{"compound": "CaF5V", "space_group": "P2_1/c", "method": "r2SCAN+U", "C46 [GPa]": 13.1}
{"compound": "LaCu", "space_group": "Pnma", "method": "DFT-r2SCAN", "C11 [GPa]": 71.5, "C12 [GPa]": 33.9, "C13 [GPa]": 55.1, "C22 [GPa]": 83.7, "C23 [GPa]": 32.7, "C33 [GPa]": 79.9}
{"compound": "Ca2In3La", "space_group": "Cmmm", "method": "DFT-r2SCAN", "C44 [GPa]": 38.2, "C55 [GPa]": 39.5, "C66 [GPa]": 9.8}
{"compound": "Tm2Au", "space_group": "Pnma", "method": "DFT-r2SCAN", "C11 [GPa]": 97.1, "C12 [GPa]": 50.3, "C13 [GPa]": 60.7, "C22 [GPa]": 123, "C23 [GPa]": 57.8, "C33 [GPa]": 128}
{"compound": "La6Si2Te3Se", "space_group": "C2/m", "method": "r2SCAN+rVV10", "C44 [GPa]": 63.6, "C55 [GPa]": 28.7, "C66 [GPa]": 23.9, "C15 [GPa]": 18.0, "C25 [GPa]": -10.5, "C35 [GPa]": -8.8}
{"compound": "ThCF", "space_group": "C2/m", "method": "DFT-r2SCAN", "C11 [GPa]": 184, "C12 [GPa]": 80.6, "C13 [GPa]": 72.5, "C22 [GPa]": 214, "C23 [GPa]": 86.5, "C33 [GPa]": 191}
{"compound": "C20H28N6O6", "space_group": "P-1", "method": "r2SCAN+rVV10", "C24 [GPa]": 2.9, "C25 [GPa]": -0.5, "C26 [GPa]": -2.9, "C34 [GPa]": -1.2, "C35 [GPa]": 8.9, "C36 [GPa]": -2.0}
{"compound": "FeGaO4Zn", "space_group": "Imma", "method": "r2SCAN+U", "C44 [GPa]": 103, "C55 [GPa]": 107, "C66 [GPa]": 53.3}
{"compound": "Ba3Pd4Sn2", "space_group": "C2/m", "method": "DFT-r2SCAN", "C46 [GPa]": 2.3}
{"compound": "CoS5Y6", "space_group": "C2/m", "method": "DFT-r2SCAN", "C44 [GPa]": 63.0, "C55 [GPa]": 65.5, "C66 [GPa]": 51.6, "C15 [GPa]": -14.1, "C25 [GPa]": 13.3, "C35 [GPa]": 0.6}
{"compound": "La3MgO12Ti4", "space_group": "P1", "method": "r2SCAN+U", "C44 [GPa]": 80.0, "C55 [GPa]": 62.0, "C66 [GPa]": 87.5, "C14 [GPa]": -3.0, "C15 [GPa]": -2.8, "C16 [GPa]": 16.5}
{"compound": "Ca2O6RhSr", "space_group": "P2_1/c", "method": "DFT-r2SCAN", "C44 [GPa]": 44.4, "C55 [GPa]": 56.6, "C66 [GPa]": 48.4, "C15 [GPa]": -3.1, "C25 [GPa]": -11.7, "C35 [GPa]": 15.1}
{"compound": "Ba3OSSe", "space_group": "P2_1/m", "method": "r2SCAN+rVV10", "C11 [GPa]": 43.5, "C12 [GPa]": 28.7, "C13 [GPa]": 9.0, "C22 [GPa]": 68.8, "C23 [GPa]": 12.3, "C33 [GPa]": 37.0}
{"compound": "BiIn2Mg2", "space_group": "P-1", "method": "r2SCAN+rVV10", "C24 [GPa]": -0.2, "C25 [GPa]": 0.4, "C26 [GPa]": 0.1, "C34 [GPa]": 1.9, "C35 [GPa]": -1.1, "C36 [GPa]": -0.1}
{"compound": "Se", "space_group": "C2/m", "method": "r2SCAN+rVV10", "C46 [GPa]": -17.1}
{"compound": "ordered AuInSe1.5S0.5", "space_group": "C2", "method": "r2SCAN+rVV10 and r2SCAN", "C46 [GPa]": 8.6}